rhombohedral Rh₄GaGe₃ (space group R3), (101̄1) surface | PET-MAD, on structures that it relaxed and DFT didn't (remark: on the first side of (10−11), O next to Ge, H to Rh) | H₂O dissociation barrier starting from the gas-phase molecule, with energies and relaxed structures from a machine-learned interatomic potential: 0.67 eV | activation energy for H₂O* dissociation (ML potential energies and geometries): 1.11 eV | ETS for H₂O dissociation (relaxed and evaluated with an ML potential): 0.67 eV | dissociative adsorption energy of H₂O with fragments on neighboring sites, relaxed and evaluated with a machine-learned potential: 0.22 eV